Simulation summary

Compound	Space group	System	Method	Remark	Result
LaAg$_3$In$_2$	#65	-	PET-MAD-S 1.6 (machine-learned potential)	without LO-TO splitting	highest optical phonon frequency at Γ 206 1/cm
MgZn$_4$SSe$_4$	#119	under uniaxial strain of -1% in the [001] direction	r2SCAN	without LO-TO splitting	highest optical phonon frequency at Γ 347 1/cm
RbNpBr6	C2/m	-	r2SCAN+rVV10	-	mean atomic volume 35.9 Å3/atom
Pa$_6$UN$_{12}$	#148	-	r2SCAN	-	principal EFG component V$_{zz}$ at the Pa site 28.8 ×10²¹ V/m²; quadrupole asymmetry parameter for protactinium 0.87; principal EFG component V$_{zz}$ at the U site 74.3 ×10²¹ V/m²; quadrupole asymmetry parameter for uranium 0.00